{"compound": "GaNTa₂", "space_group": "P6₃/mmc", "system": "Ge in dilute solid solution", "method": "r2SCAN meta-GGA", "Ge solution energy E_sol [eV]": 0.52, "enthalpy of solution of Ge at saturation [eV]": 0.78, "relaxation volume of the Ge solute [Å³]": -0.3}